Calculated properties

Formula, Space group, Theory, Result
V2Ba2Te2O11, "P21/m, No. 11", r2SCAN meta-GGA, nearest neighbours (V–O) 1.64 Å; nearest neighbours (Te–O) 1.84 Å; nearest neighbours (Ba–O) 2.66 Å
BiYb2K2As, "P4mm, No. 99", r²SCAN+rVV10, nearest neighbours (Yb–As) 2.93 Å; nearest neighbours (Yb–Bi) 3.16 Å; nearest neighbours (K–Bi) 3.44 Å; nearest neighbours (K–As) 3.51 Å
MgBiCsF6, "Imma, No. 74", r2SCAN meta-GGA, nearest neighbours (Mg–F) 1.91 Å; nearest neighbours (Bi–F) 2.26 Å; nearest neighbours (Cs–F) 3.19 Å
Ac2NiOsO8, P-1, r²SCAN+U, nearest neighbours (Os–O) 1.82 Å; nearest neighbours (Ni–O) 1.86 Å; nearest neighbours (Ac–O) 2.49 Å
Sr3Sb5, "P-1, No. 2", r²SCAN+rVV10, nearest neighbours (Sb–Sb) 2.90 Å; nearest neighbours (Sr–Sb) 3.32 Å
Ca3F7, "C2/m, No. 12", r2SCAN meta-GGA, nearest neighbours (F–F) 2.13 Å; nearest neighbours (Ca–F) 2.32 Å
SrH2Cl2, "C2/m, No. 12", r²SCAN+rVV10, nearest neighbours (H–H) 0.74 Å; nearest neighbours (Sr–Cl) 2.91 Å
hollandite-type Mn4AgO8, -, r2SCAN meta-GGA, nearest neighbours (Mn–O) 1.86 Å; nearest neighbours (Ag–O) 2.42 Å
Cs3K2CuSb2, R-3m, r²SCAN+rVV10, nearest neighbours (Cu–Sb) 2.49 Å; nearest neighbours (K–Sb) 3.57 Å; nearest neighbours (Cs–Cu) 3.63 Å; nearest neighbours (Cs–K) 3.81 Å
ZnNi2Ba3, "Pnma, No. 62", r2SCAN meta-GGA, nearest neighbours (Ni–Zn) 2.44 Å; nearest neighbours (Ba–Ni) 3.05 Å; nearest neighbours (Ba–Zn) 3.30 Å
IrAgF7, "Pnma, No. 62", r2SCAN meta-GGA, nearest neighbours (Ir–F) 1.83 Å; nearest neighbours (Ag–F) 2.03 Å
MgLa2P2, "P4/mbm, No. 127", r2SCAN meta-GGA, nearest neighbours (La–P) 2.89 Å; nearest neighbours (Mg–P) 2.92 Å